DFT results

monoclinic BaCaSiO<sub>4</sub> [P2<sub>1</sub>/m] by r2SCAN (remark: has imaginary modes) -> most imaginary phonon frequency -30 cm-1, highest phonon frequency 1014 cm-1, highest longitudinal phonon frequency at gamma 1014 cm-1
hexagonal Sc<sub>5</sub>Pt<sub>3</sub> [P6<sub>3</sub>/mcm] by r2SCAN -> interband ε2 (0.5 eV) 84, interband ε2 (0.75 eV) 60, interband ε2 (1 eV) 33, interband ε2 (1.25 eV) 27, interband ε2 (1.5 eV) 32, interband ε2 (2 eV) 18
orthorhombic Sc<sub>3</sub>BiSb<sub>2</sub> [Immm] by r2SCAN+rVV10 -> electrons per atom (filled shells, Sb 5s) 1.6, band centre from the Fermi level (filled shells, Sb 5s) -9.44 eV, electrons per atom (filled shells, Sb 5p) 4.0, band centre from the Fermi level (filled shells, Sb 5p) -2.59 eV
monoclinic MnFe<sub>3</sub>As<sub>4</sub> [Pm] by r2SCAN -> mean Bader charge (Mn) 0.80 e, mean Bader charge (Fe) 0.50 e, mean Bader charge (As) -0.57 e
rhombohedral SrSn<sub>3</sub> [R-3m], isolated Mn impurity by r2SCAN (remark: it replaces Sn; with a chemical potential of 0.0 eV for the replaced atom) -> heat of solution from its element 0.67 eV
Tl2PtCl4Br2 [I4/mmm] by PBEsol -> mean electron effective mass 0.50 m_e
monoclinic La<sub>2</sub>NiGeO<sub>6</sub> [P2<sub>1</sub>/c] by r2SCAN+U -> mean electron effective mass 2.30 m_e
tetragonal La<sub>2</sub>W<sub>4</sub>SiGe<sub>3</sub>C<sub>2</sub> [I4mm], +0.8% uniaxial strain along [110] by r2SCAN -> volume 16.9 Å³/atom
BaMgSi [P4/nmm] by r2SCAN -> absorption of a small sphere in water (400 to 700 nm) 11 μm²/μm³, absorption of a small sphere in water (700 to 1350 nm) 1.7 μm²/μm³
monoclinic Ba<sub>6</sub>ZnRu<sub>2</sub>O<sub>12</sub> [C2/m] by r2SCAN -> field gradient Vzz (Zn) -10.6 ×10²¹ V/m², field gradient's asymmetry (Zn) 0.02, quadrupole coupling size (Zn) 31.1 MHz, highest NQR line (Zn) 9.34 MHz, field gradient Vzz (Ru) -3.28 ×10²¹ V/m², field gradient's asymmetry (Ru) 0.26
monoclinic BaCuBSe<sub>3</sub> [C2/m] by PBEsol (remark: without LO-TO splitting) -> highest zone-center phonon frequency 729 cm-1
orthorhombic BaSc<sub>2</sub>Te<sub>4</sub> [Pnma], Sc vacancy, site 4c at 0.06 0.25 0.39, in the growth that favours it most by r2SCAN+rVV10 with HSE06 band edges (remark: further charges may be stable) -> formation energy with Fermi level in mid gap 1.25 eV
rhombohedral Pb<sub>3</sub>MgSnSe<sub>5</sub> [R-3m], R-3m order with 33% unlike pairs by MS1 (remark: doubtful: it includes the strain energy of another functional's geometry) -> energy relative to the R3m order 0.078 meV/atom
LaPt2Al2 [P4/nmm] by rev-vdW-DF2 -> density of states within about 0.2 eV of the Fermi level 0.789 states/eV per atom
monoclinic FePd<sub>6</sub> [C2/m] by r2SCAN -> volume 14.6 Å³/atom
tetragonal TiSiC<sub>2</sub> [P-4m2] by PET-OMAD-S (machine-learned potential) -> lowest optical phonon at the zone centre (negative if imaginary) 250.6 cm⁻¹, mean lattice thermal conductivity at 300 K 87.31 W/(m K), lattice thermal conductivity across the c axis at 300 K 102.8 W/(m K), lattice thermal conductivity along the c axis at 300 K 56.33 W/(m K), mean lattice thermal conductivity at 300 K with a single isotope of each element 95.28 W/(m K)
CaZnGe [P-6m2], holes by HSE06 + spin-orbit coupling -> Seebeck coefficient at 600 K (doping 1e+18 per cm³) -10 μV/K, Seebeck coefficient at 600 K (doping 1e+19 per cm³) -10 μV/K, Seebeck coefficient at 600 K (doping 1e+20 per cm³) -8 μV/K, Seebeck coefficient at 600 K (doping 1e+21 per cm³) 21 μV/K
monoclinic BiSbTe<sub>3</sub> [P2/m], at 1 GPa by HSE06+D3(BJ) -> theoretical smallest direct gap 0.328 eV
SmSF(001) [P4/nmm]/LaSF(001) [P4/nmm] interface by r2SCAN+rVV10 -> work of separation 1.68 J/m², shortest distance across 2.83 Å, interface dipole 0.388 eV
triclinic MnInF<sub>3</sub> (001) surface [P-1], terminated by In over F, from the bulk band edges by r2SCAN+U+rVV10 -> surface electron affinity 3.01 eV
tetragonal Cu<sub>6</sub>TiMoSe<sub>8</sub> [P-42m], at 600 K by r2SCAN -> frequency below which heat is carried in 100 nm grains (50%) 41 cm-1, frequency below which heat is carried in 100 nm grains (90%) 74 cm-1
orthorhombic PbICl [Pnma] by r2SCAN+rVV10 -> rms displacement at 298 K (Pb, a) 0.184 Å, rms displacement at 298 K (Pb, b) 0.176 Å, rms displacement at 298 K (Pb, c) 0.199 Å, rms displacement at 298 K (I, a) 0.131 Å, rms displacement at 298 K (I, b) 0.128 Å, rms displacement at 298 K (I, c) 0.123 Å
rhombohedral ZnInAsSe [R3m] by r2SCAN -> formation energy -0.57 eV/atom
tetragonal Sr<sub>4</sub>SiAs<sub>4</sub> [P4<sub>2</sub>/nmc] by r2SCAN+rVV10 -> theoretical band gap 0.65 eV